{"formula": "RbHgCl3", "sg": "P4/mmm", "xc": "r²SCAN+rVV10", "total magnetic moment [μB/formula unit]": 0.00}
{"formula": "CrNbSe4", "sg": "Pmn21", "xc": "DFT-LDA", "remark": "another spin order may be lower", "magnetic moment [μB per formula unit]": 2.31}
{"formula": "Rb3OI", "sg": "Pm-3m", "xc": "r2SCAN meta-GGA", "total magnetic moment per formula unit [μB]": 0.00}
{"formula": "Ca4FeO5", "sg": "C2/m", "xc": "r²SCAN+U", "remark": "the magnetic order is undecided", "magnetic moment [μB per formula unit]": 4.0}
{"formula": "Sr2PdTeO6", "sg": "P21/c", "xc": "r2SCAN meta-GGA", "total spin moment [μB per formula unit]": 0.00}
{"formula": "Bi2O3", "sg": "C2", "xc": "r²SCAN+D4", "total spin moment [μB per formula unit]": 0.00}
{"formula": "Zr5CuSb3", "sg": "P63/mcm", "xc": "r2SCAN meta-GGA", "magnetic moment [μB per formula unit]": 0.00}
{"formula": "La2Fe2S5", "sg": "Cmc21", "xc": "r2SCAN meta-GGA", "net moment [μB/formula unit]": 0.00}
{"formula": "FeCoIn", "sg": "I4mm", "xc": "PBEsol+SOC", "remark": "another spin order may be lower", "total magnetic moment [μB/formula unit]": 3.93}
{"formula": "Ca3MgTe4", "sg": "Cmmm", "xc": "r2SCAN meta-GGA", "net magnetic moment per formula unit [μB]": 0.00}
{"formula": "RbPbMoF6", "sg": "Imma", "xc": "r²SCAN+U", "magnetic moment [μB/formula unit]": 3.00}
{"formula": "Bi2SnTe4", "sg": "R-3m", "xc": "r²SCAN+rVV10", "magnetic moment [μB per formula unit]": 0.00}
{"formula": "LaTiSbO6", "sg": "P312", "xc": "r2SCAN meta-GGA", "magnetic moment [μB per formula unit]": 0.00}
{"formula": "Rb2SnO2", "sg": "P212121", "xc": "r2SCAN meta-GGA", "total spin moment [μB per formula unit]": 0.00}
{"formula": "VMoS4", "sg": "P-6m2", "xc": "PBE+D3(BJ)", "total magnetic moment per formula unit [μB]": 0.76}
{"formula": "Co3Ge", "sg": "P63/mmc", "xc": "r2SCAN meta-GGA", "remark": "the magnetic order is undecided", "magnetic moment per formula unit [μB]": 4.4}